DFT results

Calculations on ZrAgAl in P6₃/mmc with r2SCAN yield a unit-cell volume of 111.8 Å³, a number of formula units Z of 2 and a volume per atom of 18.63 Å³.